Simulation summary

According to r2SCAN, diprotactinium pentoxide (#15) has a shortest Pa–O distance of 2.01 Å. According to r2SCAN, V2Ba3O7 (#139) has a volume of 13.8 Å3/atom. According to r2SCAN, Sn2Pt2Ca (#11) has a shortest Pt–Sn distance of 2.62 Å and a shortest Ca–Pt distance of 3.01 Å. According to r2SCAN, Ho5S7 (#12) has an average Bader volume of Ho of 15.4 Å³ and an average Bader volume of S of 27.4 Å³. At the r2SCAN level, Ir4Si3 (#139) shows a ρ_calc of 15.07 g/cm³, an energy relative to competing phases of 348 meV per atom, an atomization energy per atom of 6.42 eV per atom and a D(EF) of 0.51 per eV per atom. According to r²SCAN+U, 6H-perovskite CoBa3Sb2O9 (temperature: 300 K) has a phononic part of the thermal conductivity of 2.0 W m-1 K-1, a phonon thermal conductivity of the isotopically pure crystal of 2.0 W m-1 K-1, a lattice thermal conductivity at a crystallite size of 100 nm of 1.8 W m-1 K-1, a thermal diffusivity due to phonons of 0.84 mm²/s, a volumetric heat capacity at constant volume of 2.35 MJ/(m³ K) and a heat-capacity-weighted anharmonic linewidth (% of frequency) of 3.3. At the r²SCAN with spin–orbit coupling level, Ba2Zn2Bi2O (P63/mmc) (remark: The undoped crystal's own electrons and holes change the coefficient by 10 μV/K or more up to 10¹⁸ per cm³ at 300 K, up to 10¹⁹ at 600 K and up to 10²⁰ at 900 K, and the second set's often at heavier doping and lower temperature too. Those values, of which some even have their sign reversed, hang on the gap, and on giving electrons and holes the same relaxation time. r2SCAN can close a real gap) shows a σa/τ (undoped, 300 K) of 0.54 ×10¹⁸ per Ω m s, a σa/τ (undoped, 600 K) of 1.9 ×10¹⁸ per Ω m s and a σa/τ (undoped, 900 K) of 4.1 ×10¹⁸ per Ω m s. According to r2SCAN, Pt2RhFe2 (#12) has a magnetic moment per atom of 1.61 μB/atom. According to r2SCAN, the Al3Au2O6(0001) surface (#189) has a surface energy of 0.92 J/m². According to r2SCAN, the PtSi3P2(0 1 4) surface (#1) (PtSi3P2 termination above PtSi3P2, from the bulk band edges) has a surface ionization energy of 5.33 eV. At the r2SCAN level, an antimony atom occupying a hafnium site in a-O0.6667Hf0.1667Si0.1667 (site-averaged, EF at the VBM, relative to rhombohedral Sb and hcp Hf) (remark: the same calculation in HSE06 failed its lab check; a learned potential made the glass) shows a ΔHf of the defect, charge state +1 of 6.04 eV, a ΔHf of the defect, charge state 0 of 8.02 eV and a ΔHf of the defect, charge state -1 of 9.42 eV. At the r2SCAN level, Al4NiCo3 (#123) shows a volume scaling exponent of the magnetic moment of 2.83 and a bulk modulus (K) of 177 GPa. According to r2SCAN, calciborite (calcium metaborate) has a G-modulus of 58.5 GPa, an E-modulus of 151 GPa, a Poisson's ratio (μ) of 0.29, a ρ_calc of 2.88 g/cm³, a bulk modulus (K) of 111 GPa and a universal elastic anisotropy index of 1.7. In experiments on it, the density is 2.88 g/cm³ (calciborite, measured specific gravity). According to r2SCAN, ZnEr2BaO5 (#62) has a per-atom electron population of the occupied Ba(5p) states of 5.9, a centroid of the occupied Ba 5p PDOS (E_VBM = 0) of -11.35 eV, a per-atom electron population of the occupied Er(5d) states of 1.3, a centroid of the occupied Er 5d PDOS (E_VBM = 0) of -2.97 eV, a per-atom electron population of the occupied Zn(3d) states of 9.9 and a centroid of the occupied Zn 3d PDOS (E_VBM = 0) of -5.15 eV. According to r²SCAN with spin–orbit coupling, electron carriers in CuBiS (#1) (remark: The undoped crystal's own electrons and holes change the coefficient by 10 μV/K or more up to 10²⁰ per cm³ at 300 K, up to 10²¹ at 600 K and up to 10²¹ at 900 K, and the second set's often at heavier doping and lower temperature too. Those values, of which some even have their sign reversed, hang on the overlap, and on giving electrons and holes the same relaxation time. r2SCAN can close a real gap. HSE06 gives these bands no gap) has a thermoelectric power at 900 K and a carrier density of 1e+18 cm⁻³ of -2 μV/K, a thermoelectric power at 900 K and a carrier density of 1e+19 cm⁻³ of -2 μV/K, a thermoelectric power at 900 K and a carrier density of 1e+20 cm⁻³ of -6 μV/K and a thermoelectric power at 900 K and a carrier density of 1e+21 cm⁻³ of -40 μV/K. At the r2SCAN level, Al2GaP3 (#9) shows a dominant Raman mode frequency of 334 1/cm, a percent area of the most intense Raman band of 18, a Raman efficiency dS/dΩ of the most intense line of 100 ×10⁻⁹ per cm per sr, a total Raman scattering efficiency S of 570 ×10⁻⁹ per cm per sr and an isotropic average of the electronic dielectric tensor of 7.97.